Simulation summary

formula & symmetry & system & method & strain along the (11-20) plane normal [%] \\
\hline
Ga3Al3P4N2 & P3m1, no. 156 & (11-20) biaxial strain, ε = -2.4% & HSE06 & 1.729 \\
CaZrSeO6 & P312 & +1.6% biaxial strain in the (11-20) plane & HSE06 & -1.166 \\